Calculated properties

Calculations on trigonal Tl3PbZn2F9 (P-3m1, trigonal) with r²SCAN yield an electron DOS mass mde of 2.4 m₀, a conduction-band effective DOS at 300 K of 9.3e+19 per cm³, a ΔE to next CB of 0.00 eV, a valence-band hole effective mass of 1.3 m₀, a mh* (DOS) of 2.0 m₀ and an effective density of states at the valence band edge at 300 K of 7.1e+19 per cm³. With r²SCAN, we obtain for triclinic Eu3BiO7 (P-1, triclinic) an electron DOS mass mde of 9.4 m₀, a conduction-band effective DOS at 300 K of 7.2e+20 per cm³, an energy separation to the next conduction band of the same spin of 0.01 eV, an exchange splitting between the conduction band minima of the two spin channels of 0.99 eV, a valence-band hole effective mass of 7.6 m₀ and a mh* (DOS) of 4.7 m₀.